First-principles data

DFT-PBEsol gives Zn3LiNaTe4 [P-43m] a cell volume (9 atoms) of 243.7 Å³.

DFT-PBEsol gives Cu3Ni [Pmm2] a unit-cell volume (Z = 1) of 44.17 Å³.

DFT-PBEsol predicts that Nb2Si2CGe3 [Amm2] has a unit cell volume of 294.8 Å³, a number of atoms in the cell of 16 and a volume per atom of 18.42 Å³.

DFT-r2SCAN gives Al2CuNiRu [I4mm] a unit cell volume of 124.0 Å³ and a number of atoms in the cell of 10.

DFT-r2SCAN gives Mn5SiB2 [I4/mcm] a cell volume of 324.2 Å³, a number of formula units Z of 4 and a volume per atom of 10.13 Å³.

DFT-r2SCAN gives MoMgSrBaO6 [F-43m] a cell volume V of 512.4 Å³, a number of formula units Z of 4 and a volume per atom of 12.81 Å³.

DFT-PBE gives Ta2CuLiO6 [R3] a unit cell volume (hexagonal axes) of 329.7 Å³, a number of formula units Z of 3 and a volume per atom of 10.99 Å³.

DFT-r2SCAN gives HfMnNi6 [P4/mmm] a unit cell volume (Z = 1) of 95.68 Å³.

DFT-PBEsol predicts that Au5Cu3 [Amm2] has a unit-cell volume (16 atoms) of 240.6 Å³ and a volume per atom of 15.04 Å³.

SevenNet-l3i5 (machine-learned potential) gives AgCoTe4 [P2/m] a cell volume V of 153.5 Å³ and a number of formula units Z of 1.

MACE-MPA-0 (machine-learned potential) gives Li4Ti2SiGeO10 [P-4m2] a unit cell volume of 196.3 Å³, a number of atoms in the cell of 18 and a volume per atom of 10.90 Å³.

DFT-r2SCAN predicts that RhV2Si2 [P4/mbm] has a cell volume of 131.2 Å³ and a number of atoms in the cell of 10.

DFT-HSE06 predicts that AlRu3Ta2 [P4/mmm] has a volume of the conventional unit cell (Z = 1) of 88.63 Å³.

DFT-r2SCAN gives NiTiZr2Si4 [Pm] a cell volume V of 123.6 Å³ and a number of atoms in the cell of 8.

r2SCAN+rVV10 predicts that FeVF6 [R-3] has a cell volume (hexagonal axes) of 286.7 Å³ and a number of formula units Z of 3.

MACE-MPA-0 (machine-learned potential) predicts that Nb3TiC3 [R3m] has a unit cell volume (hexagonal axes) of 259.1 Å³ and a number of formula units Z of 3.

DFT-PBEsol gives In3AlP3As [P1] a unit-cell volume of 394.5 Å³, a number of formula units Z of 2 and a volume per atom of 24.66 Å³.

revPBE predicts that CsCl-type InRh [Pm-3m] has a unit cell volume (2 atoms) of 34.57 Å³.

DFT-r2SCAN gives gasparite-(La) (LaAsO4) a volume of the unit cell of 333.6 Å³ and a number of formula units Z of 4.

r2SCAN+rVV10 gives ε-FeSi [P213] a cell volume of 84.89 Å³ and a number of formula units Z of 4.

PET-MAD-S 1.6 (machine-learned potential) predicts that GaAlSc2As4 [P4/mmm] has a unit cell volume (8 atoms) of 159.6 Å³ and a volume per atom of 19.96 Å³.

MACE-MPA-0 (machine-learned potential) predicts that Co5Pd3Si8 [Cm] has a volume of the unit cell of 409.4 Å³ and a number of formula units Z of 2.

PET-OMat-S (machine-learned potential) predicts that BiCu3 [I4/mmm] has a unit cell volume of 129.7 Å³ and a number of formula units Z of 2.

DFT-r2SCAN gives MnSc3C3 [Cmcm] a unit cell volume of 369.0 Å³ and a number of atoms in the cell of 28.

DFT-PBEsol gives ThLa3 [Pm-3m] a volume of the conventional unit cell of 129.4 Å³ and a number of atoms in the cell of 4.

rev-vdW-DF2 predicts that ScBN2 [Pmm2] has a unit cell volume of 81.66 Å³ and a number of formula units Z of 2.

DFT-r2SCAN gives FeMn4 [P213] a cell volume of 270.2 Å³, a number of atoms in the cell of 20 and a volume per atom of 13.51 Å³.

DFT-PBEsol gives Cs4SSe [R-3m] a conventional cell volume (hexagonal axes, 18 atoms) of 815.5 Å³.

DFT-r2SCAN predicts that Tc3Ti5 [P4/mmm] has a volume of the conventional unit cell of 124.8 Å³, a number of atoms in the cell of 8 and a volume per atom of 15.60 Å³.

DFT-r2SCAN predicts that Hf3GeO8 [I-42m] has a volume of the conventional unit cell (Z = 2) of 259.4 Å³.

PBEsol+D3 predicts that HgSiF6 [R-3] has a volume of the unit cell (hexagonal axes) of 282.7 Å³, a number of formula units Z of 3 and a volume per atom of 11.78 Å³.

DFT (LDA) gives SiAs [R3m] a volume of the unit cell (hexagonal axes) of 258.8 Å³, a number of formula units Z of 6 and a volume per atom of 21.56 Å³.